DFT results

MgPbBeSnTe4 (P2/m, monoclinic) by SG4 => volume of the unit cell (8 atoms) 213.3 Å³
intermetallic Nb5Co2 (I4/mmm, tetragonal) by hybrid DFT (HSE06) => volume of the unit cell 218.5 Å³, number of formula units Z 2
intermetallic Ni7Pt2 (P-62m, hexagonal) by DFT (r2SCAN) => volume of the unit cell (Z = 1) 108.1 Å³
magnesium cobalt iodide (Mg2Co2I) (P6_3/mmc, hexagonal) by DFT (r2SCAN) => volume of the unit cell (Z = 2) 203.3 Å³
Ba2NiWO6 (Fm-3m) by HSE06+D3 => volume of the unit cell (40 atoms) 510.0 Å³
intermetallic BaSr2Ca (Pmmm, orthorhombic) by DFT (r2SCAN) => volume of the unit cell (4 atoms) 220.9 Å³
Li2MgNb4O8 (R-3m) by DFT (r2SCAN) => volume of the unit cell (hexagonal axes, Z = 6) 961.2 Å³, volume per atom 10.68 Å³
intermetallic AgCu2AuSn2 (I4mm, tetragonal) by DFT-PBEsol => volume of the unit cell 213.5 Å³, number of formula units Z 2, volume per atom 17.79 Å³
intermetallic PuSc4 (Amm2, orthorhombic) by DFT-PBE => volume of the unit cell 497.6 Å³, number of formula units Z 4, volume per atom 24.88 Å³
cesium telluride (Fm-3m, cubic) by AM05 => volume of the unit cell (Z = 4) 712.9 Å³
W2Ru5Co (Amm2) by DFT (LDA) => volume of the unit cell 212.5 Å³, number of atoms in the cell 16
beryllium copper chloride (BeCu2Cl4) (I-42m, tetragonal) by DFT (r2SCAN) => volume of the unit cell (Z = 2) 280.8 Å³, volume per atom 20.06 Å³
Sr2PtZn (P21/m) by MACE-MPA-0 (machine-learned potential) => volume of the unit cell (8 atoms) 232.4 Å³
IrPtAl2 (Cmme) by DFT (LDA) => volume of the unit cell (16 atoms) 222.4 Å³
K3TbF6 (P21/c) by DFT (r2SCAN) => volume of the unit cell 372.2 Å³, number of atoms in the cell 20
LiBaB9O15 (R-3c, rhombohedral) by vdW-DF3-opt2 => volume of the unit cell (hexagonal axes) 1789 Å³, number of atoms in the cell 156, volume per atom 11.47 Å³